KCaCeBr6 (P-31c) by r2SCAN+U -> mean Bader charge (K) 0.87 e, mean Bader charge (Ca) 1.57 e, mean Bader charge (Ce) 2.01 e, mean Bader charge (Br) -0.74 e
Cmcm YSi(010) on P63/mmc MoSe2(0001) by r2SCAN+rVV10 with HSE06 band edges (remark: this method failed a lab check: a barrier's change between two metals on one substrate) -> electron barrier 0.403 eV, hole barrier 0.998 eV
orthorhombic Zr₂Ti₂In₃ intermetallic (Cmmm) by r2SCAN -> electrons per atom (filled shells, Zr 4d) 3.1, band centre from the Fermi level (filled shells, Zr 4d) -1.63 eV, electrons per atom (filled shells, Ti 3d) 2.9, band centre from the Fermi level (filled shells, Ti 3d) -1.56 eV, electrons per atom (filled shells, In 5s) 1.1, band centre from the Fermi level (filled shells, In 5s) -6.33 eV
orthorhombic palladium platinum nickel boride PdPtNi₄B₂ (Amm2), -0.8% (001) biaxial strain by HSE06 (remark: doubtful: it relaxed to a cell whose proportions differ from the given one's by over 8%) -> density of states within about 0.2 eV of the Fermi level 0.316 states/eV per atom, energy relative to the unstrained cell 1.109 meV/atom, mean in-plane stress, positive in tension -2.213 GPa
Y4RuSe3 (Cmmm) by r2SCAN -> states at the Fermi level per eV per atom of its element (Y 4d) 0.73, states at the Fermi level per eV per atom of its element (Ru 4d) 0.45, states at the Fermi level per eV per atom of its element (Se 4p) 0.072
cubic TaIr intermetallic (Pm-3m) by HSE06 -> calculated band gap 0.0 eV
monoclinic strontium calcium copper oxide SrCaCuO₃ (C2/m), for T = 600 K by r2SCAN -> frequency below which heat is carried (50%) 79 cm-1, frequency below which heat is carried (90%) 253 cm-1
tetragonal Hg₂GeS₄ (I-42m) by r2SCAN+rVV10 -> nearest neighbours (Ge–S) 2.22 Å, nearest neighbours (Hg–S) 2.55 Å
orthorhombic CaAgIn intermetallic (Imm2) by r2SCAN -> elastic constant (C44) 20.3 GPa, elastic constant (C55) 22.4 GPa, elastic constant (C66) 17.4 GPa
cubic SiAs₄Se₈ (F-43m), Se(As) defect by r2SCAN+rVV10 with HSE06 band edges -> unpaired electrons (charge +1) 0.00, unpaired electrons (charge 0) 1, unpaired electrons (charge -1) 0.00
monoclinic ordered K₁.₅Na₀.₅InBr₃ (C2/m) by r2SCAN+rVV10 -> hole mass (at 4° from a) 3.0 m_e, hole mass (along b) 3.4 m_e, hole mass (at 4° from the normal to the ab plane) 19 m_e
YZn5 (P6/mmm), (10-10) surface, ending in YZn over Zn by r2SCAN -> work function 3.6 eV
CuZn2F6 (P21/c) by r2SCAN -> mean phonon frequency (Cu) 214 cm-1, mean phonon frequency (Zn) 185 cm-1, mean phonon frequency (F) 290 cm-1
trigonal ordered Cd₀.₇₅Zn₀.₂₅S₀.₂₅Te₀.₇₅ (P3m1) by LC-ωPBE -> calculated smallest direct gap 5.687 eV
orthorhombic rubidium praseodymium chloride Rb₂PrCl₅ (Pnma) by r2SCAN+rVV10 -> mean on site force constant (Rb) 36 N/m, mean on site force constant (Pr) 150 N/m, mean on site force constant (Cl) 55 N/m
monoclinic calcium zinc nitride Ca₂ZnN₂ (C2/m) by r2SCAN -> shear modulus 33.4 GPa, Young's modulus 86.0 GPa, Poisson ratio 0.29, density 3.53 g/cm³, hydrostatic bulk modulus 61.5 GPa, universal anisotropy index 1.7
monoclinic rubidium calcium oxide Rb₂Ca₂O₃ (P2₁/c) by HSE06 -> energy of formation -2.0 eV per atom
anti-K2NiF4-type Ca₄Bi₂O by r2SCANh -> calculated widest gap near the Fermi level 1.678 eV, calculated gap between filled and empty levels 1.678 eV
monoclinic Au₃Sn₂Bi intermetallic (P2₁/m) by r2SCAN -> mean Bader charge (Au) -0.68 e, mean Bader charge (Sn) 0.75 e, mean Bader charge (Bi) 0.56 e
monoclinic zinc tantalum oxide Zn₃Ta₂O₈(11-1) (C2/c), 2 O termination above Zn and ZnTaO, from the bulk band edges by HSE06 -> surface electron affinity 3.3 eV
cubic Cs₂CdGeCl₆ (Fm-3m) by HSE06 -> calculated band gap 2.7 eV
Ni4FeS4 (P4mm) by r2SCAN -> net moment 0.0 μB per atom
triclinic C₁₈H₁₄N₄O₂S (P-1) by r2SCAN+rVV10 -> hole mass (at 12° from [110]) 2.4 m_e, hole mass (at 15° from [1−10]) 17 m_e, hole mass (at 3° from the normal to the ab plane) 26 m_e
CeNiAs (P63/mmc) by SevenNet-0 (machine-learned potential) -> lowest optical phonon at the zone centre (negative if imaginary) 16.00 cm⁻¹